Computed values

Compound	Space group	Theory	HSE06 density-of-states hole mass mdh [mₑ]
anti-Ruddlesden–Popper Ca4As2O	I4/mmm	HSE06 with spin-orbit coupling where it matters, at 300 K	0.77